Compound	Space group	Method	Remark	Result
Nb₃Fe	Pm3̄n, No. 223	r2SCAN	-	cell volume V 132.7 Å³; number of atoms in the cell 8; volume per atom 16.59 Å³
MgLi2GeS4	I-42m	PBEsol	-	cell volume (Z = 2) 325.2 Å³
RbAu₃Ge	R3m, No. 160	PET-OMat-S (machine-learned potential)	-	unit cell volume (hexagonal axes, Z = 3) 383.8 Å³; volume per atom 25.59 Å³
Ag₃SbS₄	Pmn2₁, No. 31	r²SCANh	-	volume of the unit cell (Z = 2) 388.0 Å³; volume per atom 24.25 Å³
Ti₇Ge₃O₂₀	Cmmm, No. 65	r2SCAN	-	conventional cell volume 606.0 Å³; number of atoms in the cell 60
RbCrSe2O8	P-3	PBEsol	-	unit-cell volume 182.9 Å³; number of formula units Z 1
MoVP2	Imm2	PBEsol	-	volume of the conventional unit cell 109.1 Å³; number of atoms in the cell 8
ZnSn	I4̄m2, No. 119	PET-MAD-S 1.6 (machine-learned potential)	-	conventional cell volume (Z = 2) 88.10 Å³; volume per atom 22.02 Å³
MoCo₂B₄	Immm, No. 71	MACE-MPA-0 (machine-learned potential)	-	cell volume 114.6 Å³; number of atoms in the cell 14; volume per atom 8.186 Å³
NaRhS₂	P3̄m1, No. 164	PBEsol	-	volume of the conventional unit cell 70.16 Å³; number of atoms in the cell 4
CoGa₂	Fddd, No. 70	r2SCAN	-	volume of the unit cell (Z = 16) 672.1 Å³
chalcopyrite-type LiPN₂	-	r2SCAN	-	unit cell volume (16 atoms) 149.4 Å³; volume per atom 9.340 Å³
FeO	C2/m	r²SCAN+U	-	volume of the unit cell (Z = 2) 40.84 Å³; volume per atom 10.21 Å³
ScGeIO₆	P312, No. 149	MS-B86bl	doubtful: the cell's symmetry or starting geometry may have kept it from a lower structure	unit-cell volume 121.7 Å³; number of formula units Z 1
BaGaInS₄	P4/nbm, No. 125	r²SCAN+rVV10	-	unit cell volume 366.9 Å³; number of formula units Z 2
La₄NiPtSb₄	P6̄m2, No. 187	r2SCAN	-	unit cell volume (10 atoms) 288.4 Å³
Ca₂Rh₄AgSb₃	P4̄m2, No. 115	r2SCAN	-	volume of the unit cell 206.1 Å³; number of formula units Z 1
Be₂MgHgSe₄	I4̄, No. 82	r2SCAN	-	cell volume V 348.9 Å³; number of formula units Z 2
RbCeNi2As2	P-3m1	r2SCAN	-	unit cell volume (Z = 1) 133.4 Å³
ordered Sn₀.₁₂₅Si₀.₂₅Ge₀.₆₂₅	P4̄2m, No. 111	PBE	-	cell volume V (8 atoms) 193.9 Å³
Hf4ZrN4	I4/m	PBEsol	-	volume of the conventional unit cell (Z = 2) 229.5 Å³
CsSnIBr₂ perovskite	P4/mmm, No. 123	LDA	-	unit-cell volume (Z = 1) 198.6 Å³; volume per atom 39.72 Å³
orthorhombic BeSiN2	Pna21	HSE06	-	cell volume V (Z = 4) 132.5 Å³
BiO(NO3)	Ibca	optB86b-vdW	-	cell volume V (48 atoms) 604.3 Å³
Y₄TeSe₃F₄	Cm, No. 8	PBEsol	-	unit cell volume (24 atoms) 513.0 Å³
Ba₂MgAu₃Zn₄	P4̄m2, No. 115	r2SCAN	-	volume of the conventional unit cell (10 atoms) 230.3 Å³
Zr4SiC2	P63/mmc	r2SCAN	-	conventional cell volume 233.8 Å³; number of formula units Z 2; volume per atom 16.70 Å³
YAg4Zn2	I4/mmm	PET-OMat-S (machine-learned potential)	-	unit cell volume (14 atoms) 261.2 Å³; volume per atom 18.66 Å³
InGa₅NPSb₄	Pmm2, No. 25	PBEsol	-	conventional cell volume (Z = 1) 291.7 Å³; volume per atom 24.31 Å³
Ac₃SbO₃F₃	R3m, No. 160	r²SCAN+rVV10	-	volume of the conventional unit cell (hexagonal axes) 1171 Å³; number of formula units Z 6; volume per atom 19.51 Å³
PtTi₉O₂₀	I4̄, No. 82	r2SCAN	-	unit cell volume (60 atoms) 690.0 Å³
TlGe₂SbSe₆	P1, No. 1	r²SCAN+rVV10	-	cell volume (Z = 1) 283.5 Å³